Calculated properties

Formula, System, Functional, Reorganisation energy λ for hole capture by a centre of charge -1 [eV], Mean phonon energy ħω for hole capture at q = -1 [meV], Lower limit on the Huang–Rhys factor for hole capture by a center of charge -1
zincblende GeSi, Na_Si defect, r2SCAN with HSE06 band edges, 0.22, 19, 11.9